{"formula": "(1 0 0)-oriented luzonite-type In0.75Ga0.25As surface", "sg": "P-43m, #215", "xc": "RPBE", "remark": "on (100), C next to In, O to As and In, at a higher saddle than the lowest, with the bond at 1.63 Å", "transition-state energy for splitting CO2 in RPBE [eV]": 2.33}